DFT results

* RbI3 [Pnma]: r²SCAN+rVV10 vibrational entropy (50 K) 63.2 J/(mol K), vibrational entropy (100 K) 120.8 J/(mol K), vibrational entropy (200 K) 186.4 J/(mol K), vibrational entropy (298 K) 225.6 J/(mol K), vibrational entropy (600 K) 295.2 J/(mol K), vibrational entropy (1000 K) 346.0 J/(mol K); vs experiment: standard entropy = 53.9 cal/(mol K) (298 K)
* Sr8Ag2Ga [Cm]: DFT (r2SCAN) energy above hull 79 meV/atom, cohesive energy 2.21 eV/atom, states at Fermi level 0.69 per eV per atom, unenhanced Sommerfeld coefficient 17.7 mJ/(mol K²), density 3.48 g/cm³
* ScRhAu2 [I-4m2]: PBEsol+DMFT electronic heat capacity coefficient γ 4.256 mJ/(mol K²)
* AlB2-type NbB2 [P6/mmm], +0.8% biaxial strain in the (10-10) plane: PBEsol+DMFT electronic heat capacity coefficient γ 2.751 mJ/(mol K²); vs experiment: unstrained NbB2 (P6/mmm): Sommerfeld coefficient = 2.361 mJ/(mol K²)
* WMo2O8 [No. 164], +1% biaxial strain in the (001) plane: PBEsol+DMFT electronic heat capacity coefficient γ 8.50 mJ/(mol K²)
* TaVTi4Ga2 [No. 139]: PBEsol+DMFT electronic heat capacity coefficient γ 63.448 mJ/(mol K²)
* HoCoGe2 [Cmcm]: DFT (r2SCAN) energy above hull 15 meV/atom, states at Fermi level 0.41 per eV per atom, unenhanced Sommerfeld coefficient 3.88 mJ/(mol K²), density 8.88 g/cm³
* Mg2Pd3 [No. 12]: DFT (r2SCAN) energy above hull 0.0 meV/atom, cohesive energy 3.80 eV/atom, states at Fermi level 0.26 per eV per atom, unenhanced Sommerfeld coefficient 3.00 mJ/(mol K²), density 7.92 g/cm³
* YIr4Si2 [No. 136]: DFT (r2SCAN) energy above hull 93 meV/atom, cohesive energy 6.85 eV/atom, states at Fermi level 0.45 per eV per atom, unenhanced Sommerfeld coefficient 7.49 mJ/(mol K²), density 13.86 g/cm³, formation energy with spin-orbit coupling -0.847 eV/atom
* Ca2IrZn6 [No. 164]: DFT (r2SCAN) energy above hull 22 meV/atom, cohesive energy 2.57 eV/atom, states at Fermi level 0.34 per eV per atom, unenhanced Sommerfeld coefficient 7.20 mJ/(mol K²), density 6.91 g/cm³, formation energy with spin-orbit coupling -0.330 eV/atom
* LaIr2SnAs [P4/nmm]: DFT (r2SCAN) energy above hull 21 meV/atom, cohesive energy 5.68 eV/atom, states at Fermi level 0.33 per eV per atom, unenhanced Sommerfeld coefficient 3.85 mJ/(mol K²), density 11.62 g/cm³, formation energy with spin-orbit coupling -0.803 eV/atom
* LuCuO3 [No. 62]: DFT (r2SCAN) vibrational entropy (50 K) 7.0 J/(mol K), vibrational entropy (100 K) 25.5 J/(mol K), vibrational entropy (200 K) 65.5 J/(mol K), vibrational entropy (298 K) 100.5 J/(mol K), vibrational entropy (600 K) 176.0 J/(mol K), vibrational entropy (1000 K) 237.0 J/(mol K)